DFT results

Compound	Symmetry	Method	Result
RbLiU₂S₅	I4/mcm	r²SCAN shifted to the HSE06 gap	refractive index extrapolated to infinite wavelength 2.57; ε∞ 6.62; refractive index at 589 nm 2.75; Δn(λ → ∞) 0.421; double refraction for 589 nm light 0.436; direct absorption onset at α = 1 μm⁻¹ 1.98 eV
NaCeClF4	C2/m	r²SCAN shifted to the HSE06 gap	refractive index extrapolated to infinite wavelength 1.73; ε∞ 2.98; refractive index at 589 nm 1.87; Δn(λ → ∞) 0.323; double refraction for 589 nm light 0.542; direct absorption onset at α = 1 μm⁻¹ 2.37 eV
Ag₂VF₆	P2₁/c	r²SCAN+U shifted to the HSE06 gap	refractive index extrapolated to infinite wavelength 1.73; ε∞ 2.99; refractive index at 589 nm 1.77; Δn(λ → ∞) 0.081; double refraction for 589 nm light 0.097; Abbe no. 20
C₁₁H₁₁CdN₃O₈	P-1	r²SCAN+rVV10 shifted to the HSE06 gap	refractive index extrapolated to infinite wavelength 1.76; ε∞ 3.09; refractive index at 589 nm 1.81; Δn(λ → ∞) 0.318; double refraction for 589 nm light 0.358; Abbe no. 20
La2As4O9	P-1	r²SCAN shifted to the HSE06 gap	refractive index extrapolated to infinite wavelength 1.92; ε∞ 3.70; refractive index at 589 nm 1.97; Δn(λ → ∞) 0.060; double refraction for 589 nm light 0.065; Abbe no. 30
NiF₃	C2	r²SCAN+U shifted to the HSE06 gap	refractive index extrapolated to infinite wavelength 2.08; ε∞ 4.33; refractive index at 589 nm 2.68; Δn(λ → ∞) 0.333; double refraction for 589 nm light 1.174; direct absorption onset at α = 1 μm⁻¹ 2.11 eV
NaTl₃Cu₄Te₂O₁₂	C2/m	r²SCAN shifted to the HSE06 gap	refractive index extrapolated to infinite wavelength 2.11; ε∞ 4.44; refractive index at 589 nm 2.19; Δn(λ → ∞) 0.191; double refraction for 589 nm light 0.237; Abbe no. 17
CuIn₅Te₈	P-42m	r²SCAN+rVV10 shifted to the HSE06 gap	refractive index extrapolated to infinite wavelength 3.08; ε∞ 9.49; refractive index at 589 nm 3.78; Δn(λ → ∞) 0.086; double refraction for 589 nm light 0.294; direct absorption onset at α = 1 μm⁻¹ 1.15 eV
FrReF8	P4/nmm	r²SCAN shifted to the HSE06 gap with spin–orbit coupling	refractive index extrapolated to infinite wavelength 1.66; ε∞ 2.76; refractive index at 589 nm 1.69; Δn(λ → ∞) 0.034; double refraction for 589 nm light 0.033; Abbe no. 31
Mg4TiN4	P-1	r²SCAN shifted to the HSE06 gap	refractive index extrapolated to infinite wavelength 2.30; ε∞ 5.30; refractive index at 589 nm 2.41; Δn(λ → ∞) 0.091; double refraction for 589 nm light 0.098; Abbe no. 15
Zr3BrCl7	P3m1	r²SCAN+rVV10 shifted to the HSE06 gap	refractive index extrapolated to infinite wavelength 2.26; ε∞ 5.12; refractive index at 589 nm 2.49; Δn(λ → ∞) 0.396; double refraction for 589 nm light 0.454; direct absorption onset at α = 1 μm⁻¹ 1.64 eV
Na₂Bi₂PaSe₆	C2/m	r²SCAN+rVV10 shifted to the HSE06 gap	refractive index extrapolated to infinite wavelength 2.65; ε∞ 7.00; refractive index at 589 nm 2.84; Δn(λ → ∞) 0.279; double refraction for 589 nm light 0.371; direct absorption onset at α = 1 μm⁻¹ 2.30 eV
Sr₂AlVO₆	Fm-3m	r²SCAN shifted to the HSE06 gap	refractive index extrapolated to infinite wavelength 2.33; ε∞ 5.45; refractive index at 589 nm 2.53; direct absorption onset at α = 1 μm⁻¹ 2.75 eV; calculated E_onset − Eg 0.18 eV; direct absorption onset at α = 10 μm⁻¹ 3.24 eV
LaCu₃S₃	R-3	r²SCAN shifted to the HSE06 gap	refractive index extrapolated to infinite wavelength 2.84; ε∞ 8.06; refractive index at 589 nm 3.24; Δn(λ → ∞) 0.165; double refraction for 589 nm light 0.301; direct absorption onset at α = 1 μm⁻¹ 2.49 eV
C₁₆H₁₁NOS₂	P-1	r²SCAN+rVV10 shifted to the HSE06 gap	refractive index extrapolated to infinite wavelength 1.92; ε∞ 3.69; refractive index at 589 nm 2.00; Δn(λ → ∞) 0.423; double refraction for 589 nm light 0.494; Abbe no. 14
K₃PmSm₂Se₆	C2/m	r²SCAN+rVV10 shifted to the HSE06 gap	refractive index extrapolated to infinite wavelength 2.29; ε∞ 5.26; refractive index at 589 nm 2.45; Δn(λ → ∞) 0.137; double refraction for 589 nm light 0.191; Abbe no. 10
La₃ONTe₂	Pnma	r²SCAN+rVV10 shifted to the HSE06 gap	refractive index extrapolated to infinite wavelength 2.64; ε∞ 6.96; refractive index at 589 nm 3.03; Δn(λ → ∞) 0.037; double refraction for 589 nm light 0.393; direct absorption onset at α = 1 μm⁻¹ 2.17 eV
C₂₄H₃₄CoN₂O₁₀	P-1	r²SCAN+rVV10 shifted to the HSE06 gap	refractive index extrapolated to infinite wavelength 1.61; ε∞ 2.59; refractive index at 589 nm 1.63; Δn(λ → ∞) 0.153; double refraction for 589 nm light 0.161; Abbe no. 55
C24H16Cl2CuN2O4	P-1	r²SCAN+rVV10 shifted to the HSE06 gap	refractive index extrapolated to infinite wavelength 1.78; ε∞ 3.18; refractive index at 589 nm 1.83; Δn(λ → ∞) 0.267; double refraction for 589 nm light 0.293; Abbe no. 24
K2BaZn2S4	C2/m	r²SCAN+rVV10 shifted to the HSE06 gap	refractive index extrapolated to infinite wavelength 2.02; ε∞ 4.09; refractive index at 589 nm 2.10; Δn(λ → ∞) 0.058; double refraction for 589 nm light 0.065; Abbe no. 18
Na6Si2S7	C2/c	r²SCAN shifted to the HSE06 gap	refractive index extrapolated to infinite wavelength 1.96; ε∞ 3.84; refractive index at 589 nm 2.02; Δn(λ → ∞) 0.009; double refraction for 589 nm light 0.009; Abbe no. 22
Zn₂FeTeO₆	P1	r²SCAN+U shifted to the HSE06 gap	refractive index extrapolated to infinite wavelength 2.05; ε∞ 4.18; refractive index at 589 nm 2.11; Δn(λ → ∞) 0.040; double refraction for 589 nm light 0.056; direct absorption onset at α = 1 μm⁻¹ 2.81 eV
RbGdHgS3	Cmcm	r²SCAN+rVV10 shifted to the HSE06 gap	refractive index extrapolated to infinite wavelength 2.30; ε∞ 5.28; refractive index at 589 nm 2.43; Δn(λ → ∞) 0.193; double refraction for 589 nm light 0.234; Abbe no. 12
TeSe₂	P2₁/c	r²SCAN+rVV10 shifted to the HSE06 gap	refractive index extrapolated to infinite wavelength 3.45; ε∞ 11.9; refractive index at 589 nm 4.53; Δn(λ → ∞) 0.711; double refraction for 589 nm light 0.817; direct absorption onset at α = 1 μm⁻¹ 1.60 eV